Simulation summary

## Ba2PdPt3Sn4 (No. 115)
r²SCAN results
ΔEf: -0.85 eV per atom

## Sr11Ir4O24 (No. 88)
r²SCAN results
r.m.s. amplitude of thermal vibration of Sr along the c-axis at T = 298 K: 0.108 angstrom
rms thermal displacement of Sr atoms normal to the c axis at 298 K: 0.088 angstrom
r.m.s. amplitude of thermal vibration of Ir along the c-axis at T = 298 K: 0.067 angstrom
rms thermal displacement of Ir atoms normal to the c axis at 298 K: 0.064 angstrom
r.m.s. amplitude of thermal vibration of O along the c-axis at T = 298 K: 0.098 angstrom
rms thermal displacement of O atoms normal to the c axis at 298 K: 0.101 angstrom

## RaMg2Sb2 (No. 164)
r2SCAN+rVV10 results
in-plane (ab) hole effective mass: 0.44 m_0
hole effective mass along c: 0.79 m_0

## Fe2PdS4 (No. 35)
r2SCAN+rVV10 results
largest local moment: 3.43 μ_B
net magnetization: 0.18 T
spin polarization ratio at the Fermi energy (absolute value): 90 %
energetic preference for ferromagnetism over the lowest-lying alternative ordering: -281 meV per magnetic atom

## TaTiSi2 (No. 166)
PET-MAD-S 1.6 (machine-learned potential) results
lowest optical-branch frequency at the BZ center (negative for an imaginary mode): 170.7 cm^-1

## CeSF (P4/nmm)
r²SCAN results
electron effective mass in the ab plane: 0.30 m_0
me*[001]: 1.2 m_0

## Gd3GaN (No. 221)
r²SCAN results
mean atomic volume: 22.2 Å³ per atom

## Zr2Pt2PbSi (No. 160)
PET-OMat-S (machine-learned potential) results
elastic constant C44: 58.05 GPa
Poisson's ratio from the Hill-averaged bulk and shear moduli: 0.303
longitudinal sound speed in the polycrystalline material: 4.483 km s⁻¹
transverse elastic wave velocity in the polycrystal: 2.384 km s⁻¹
Debye temperature from elastic constants: 287.3 K